Calculations on AgAuO2 in I41/amd with r2SCAN+rVV10 yield a unit-cell volume (32 atoms) of 495.0 Å³.

With r2SCAN, we obtain for NiRh2Pt5 in Fmmm a unit cell volume (Z = 4) of 465.0 Å³.

Calculations on Ti12In3Ga in P4/mmm with r2SCAN yield a unit cell volume (16 atoms) of 291.5 Å³.

Calculations on NiPd3Se8 in C2/m with r2SCAN+rVV10 yield a unit cell volume of 466.1 Å³ and a number of formula units Z of 2.

Calculations on Nb2TaRe in P2/m with MACE-MPA-0 (machine-learned potential) yield a unit-cell volume (4 atoms) of 68.81 Å³.

With r2SCAN, we obtain for La2Pt4SbAs3 in P-4m2 a unit-cell volume of 206.8 Å³ and a number of formula units Z of 1.

Calculations on TeSe2 in C2/m with vdW-DF2 yield a unit cell volume of 379.3 Å³, a number of atoms in the cell of 12 and a volume per atom of 31.61 Å³.

With LDA, we obtain for MnCo2AuN in P4/mmm a volume of the unit cell of 53.23 Å³, a number of formula units Z of 1 and a volume per atom of 10.65 Å³.